Calculated properties

crystal  space group  system  method  remark  result
MgPd₆Ga  Cmmm, #65  -  r²SCAN  -  ⟨V_Bader⟩(Mg) 5.3 Å3; ⟨V_Bader⟩(Pd) 17.1 Å3; ⟨V_Bader⟩(Ga) 11.7 Å3
RbInSe  Cmcm, #63  uniaxial [010] strain of +2%  mBJ  -  theoretical E_g (direct) 0.643 eV
Ti₃FeRh₂  P4/mmm, #123  -  r²SCAN  -  average volume per atom 14 Å³/atom
La3Pd4Cu4  Immm  +0.5% uniaxial strain along [100]  r²SCAN  -  electronic density of states near the Fermi level (within about 0.4 eV) 0.426 states/eV per atom; energy difference ΔE with respect to the unstrained lattice 0.144 meV per atom; uniaxial normal stress (compression negative) 0.434 GPa
η-Mo₃Co₃N  -  -  r2SCAN + SOC  -  orbital moment of Mo for a-axis magnetisation -0.004 μ_B
Na₅SrCl₇  Cmcm, #63  -  HSE06  -  theoretical band gap 6.5 eV
FeSeS  Pbca, #61  -  r2SCAN+rVV10  -  total magnetic moment per atom 0.0 μ_B/atom
LaMgZn₁₁  C2/m, #12  -  r²SCAN  -  lightness (L*) 89; CIE a* -2; yellowness (b*) 2; C*_ab 2
ErBiI₆  C2, #5  -  r2SCAN+rVV10  -  effective electron mass at 3° to the [101] direction 0.58 m0; effective mass of electrons along the crystallographic b axis 3.0 m0; effective electron mass at 3° to the [101̄] direction 3.2 m0
Ti₃PdPt₂ZnIn₂  Amm2, #38  -  r²SCAN  -  g(E_F) 0.29 per eV per atom
CuGaTe2  R3m  -  r2SCAN + SOC  The undoped crystal's own electrons and holes change the coefficient by 10 μV/K or more up to 10²⁰ per cm³ at 300 K, up to 10²¹ at 600 K and up to 10²¹ at 900 K, and the second set's often at heavier doping and lower temperature too. Those values, of which some even have their sign reversed, hang on the overlap, and on giving electrons and holes the same relaxation time. r2SCAN can close a real gap. HSE06 gives these bands no gap  intrinsic carrier concentration n_i at T = 300 K 2.1e+20 per cm³; intrinsic carrier concentration n_i at T = 600 K 2.6e+20 per cm³; intrinsic carrier concentration n_i at T = 900 K 3.3e+20 per cm³
V2Pd8NiRu  C2/m  -  r²SCAN  -  average volume per atom 14 Å³/atom
ordered Mg₀.₇₅Cd₀.₂₅Te  P4̄3m, #215  -  r²SCAN  -  hole effective mass in the Fröhlich model 0.92 m0; m_e* (Fröhlich model) 0.19 m0
YIrPO  P4/nmm, #129  -  r²SCAN  -  absorptive part of the interband relative permittivity at 0.5 eV 0.19; absorptive part of the interband relative permittivity at 0.75 eV 3.1; absorptive part of the interband relative permittivity at 1 eV 3.8; absorptive part of the interband relative permittivity at 1.25 eV 4.3; absorptive part of the interband relative permittivity at 1.5 eV 4.9; absorptive part of the interband relative permittivity at 2 eV 6.0
Pd₂Au₃Sn₂  C2/m, #12  -  r²SCAN  -  width of the photon-energy range with hyperbolic dispersion 0.00 eV; average imaginary part of the interband relative permittivity (800–2500 nm) 55
BaMn₂Si₂O₇  C2/c, #15  -  r2SCAN+U  -  VB effective density of states at 300 K 4.7e+20 per cm³; energy separation to the next valence band of the same spin 0.00 eV; energy distance to the opposite-spin VBM 0.35 eV